Simulation summary

In6PtRhBa2 in #71 / r2SCAN meta-GGA / Ba 5d PDOS at EF (states/eV/Ba atom): 0.41 / Rh 4d PDOS at EF (states/eV/Rh atom): 0.42 / Pt 5d PDOS at EF (states/eV/Pt atom): 0.21 / In 5s PDOS at EF (states/eV/In atom): 0.042 / In 5p PDOS at EF (states/eV/In atom): 0.25
Pnma LaBO3(100)/R-3 ZnPtF6(01-12) / r2SCAN+rVV10 with HSE06 band edges / band offset VBM(film) − VBM(substrate): 1.24 eV / band offset CBM(film) − CBM(substrate): 3.71 eV
ordered Cs0.5Na0.5AgTe in #164 / r2SCAN+rVV10 / formation energy per atom: -0.70 eV/atom
C14H14BrFO in #1 / r2SCAN+rVV10 / n-type DOS effective mass: 7.9 m_0 / CB effective density of states at 300 K: 5.5e+20 per cm³ / E_CB2 − E_CB1: 0.02 eV / valence-band hole effective mass: 8.1 m_0 / hole DOS mass mdh: 5.9 m_0 / effective density of states at the valence band edge at 300 K: 3.6e+20 per cm³
Al3KCs2F12 in #166, p-type conduction / HSE06 + spin-orbit coupling (remark: The holes are so heavy that they may hop rather than move in bands, which the calculation assumes) / Seebeck coefficient α for a doping density of 1e+18/cm³ at 300 K: 871 uV/K / Seebeck coefficient α for a doping density of 1e+19/cm³ at 300 K: 673 uV/K / Seebeck coefficient α for a doping density of 1e+20/cm³ at 300 K: 474 uV/K / Seebeck coefficient α for a doping density of 1e+21/cm³ at 300 K: 275 uV/K
CdFe2Ti in #123 / DFT (PBEsol) (remark: doubtful) / bulk elastic modulus: 131 GPa
PtK2C2 in #164, p-type conduction / HSE06 + spin-orbit coupling / maximum S²σ/τ at 300 K: 69 ×10¹⁰ W/(m K² s) / maximum S²σ/τ at 600 K: 100 ×10¹⁰ W/(m K² s) / maximum S²σ/τ at 900 K: 120 ×10¹⁰ W/(m K² s)
GeSbSe glass (atomic ratio Ge:Sb:Se = 22.2:22.2:55.6) / r2SCAN+rVV10 (remark: a learned potential made the glass; this method failed its lab check; its conductivities tend to be low) / Allen–Feldman thermal conductivity κAF at T = 100 K: 0.148 W/m·K / Allen–Feldman thermal conductivity κAF at T = 150 K: 0.157 W/m·K / Allen–Feldman thermal conductivity κAF at T = 200 K: 0.161 W/m·K / Allen–Feldman thermal conductivity κAF at T = 250 K: 0.163 W/m·K / Allen–Feldman thermal conductivity κAF at T = 400 K: 0.166 W/m·K / Allen–Feldman thermal conductivity κAF at T = 500 K: 0.166 W/m·K
In2Ca2O5 in #46 / r2SCAN meta-GGA / average Ca Bader charge: 1.59 e / average In Bader charge: 1.86 e / average O Bader charge: -1.38 e
FeAs4 in C2/m / r2SCAN meta-GGA / E above hull: 12 meV per atom / cohesive energy per atom: 3.30 eV/atom / D_calc: 6.52 g/cc
TiZnLa2O6 in #14, electron carriers / r2SCAN + spin-orbit coupling / Seebeck coefficient α for a doping density of 1e+18/cm³ at 900 K: -839 uV/K / Seebeck coefficient α for a doping density of 1e+19/cm³ at 900 K: -640 uV/K / Seebeck coefficient α for a doping density of 1e+20/cm³ at 900 K: -442 uV/K / Seebeck coefficient α for a doping density of 1e+21/cm³ at 900 K: -245 uV/K
Si3N4, Pd_i diffusion, β-phase, neutral / r2SCAN meta-GGA (remark: this method missed its lab check) / migration energy along the [0 0 1] direction: 0.27 eV
Be2Sn2As3P in C2, Sn on Be's site, in the growth that favours it most / r2SCAN with HSE06 band edges (remark: further charges may be stable) / formation energy at the VBM for charge state +2: -0.08 eV / formation energy at the VBM for charge state 0: 2.29 eV
CuK2P in #63 / the Bethe-Salpeter equation for an X-ray absorption spectrum (on r2SCAN's bands) / Bethe–Salpeter P 1s photoabsorption cross section at the lowest-energy peak: 0.22 Mb
AlGaBAs3 in #156, under an applied pressure of 10 GPa / HSE06 hybrid DFT / calculated bandgap energy: 1.25 eV
YKGeCl6 in #163 / r2SCAN+rVV10 / formation energy per atom: -2.02 eV/atom
Pd3IrCa2Si4 in #115 / r2SCAN meta-GGA / average Ca Bader charge: 1.42 e / average Ir Bader charge: -1.52 e / average Pd Bader charge: -1.07 e / average Si Bader charge: 0.48 e
Co3Rh3Pt2 in Pmmm / r2SCAN meta-GGA / formation energy per atom: -0.05 eV/atom
Zr-Mg-La-O-N glass (cation ratio Zr:Mg:La = 57:29:14, N/(N+O) = 0.5) / r2SCAN+rVV10 (remark: a learned potential made the glass; this method failed its lab check; its conductivities tend to be low) / thermal conductivity at 300 K from Allen-Feldman theory: 0.900 W/m·K / thermal diffusivity α at 300 K: 0.391 mm²/s
MnZnAsO6 in #163 / r2SCAN+U / average on-site force constant of Zn: 84 N/m / average on-site force constant of Mn: 392 N/m / average on-site force constant of As: 347 N/m / average on-site force constant of O: 231 N/m
Ga2Co3Fe in #123, (101)-oriented surface, 5.4 Å thick film / HISS / E_vac − EF: 4.24 eV
Ca2RhNiZn in Imm2, at 3 GPa / PET-OMat-S (machine-learned potential) / softest optical mode frequency at q = 0 (negative if unstable): 112.0 cm⁻¹
Ga2Mn6CN in #225 / r2SCAN meta-GGA / magnitude of the N quadrupole coupling constant: 0.103 MHz / highest zero-field quadrupole resonance frequency of the N nuclei: 0.077 MHz
ordered Hf0.5Ti0.5P in #186 / r2SCAN meta-GGA / formation energy per atom: -1.37 eV/atom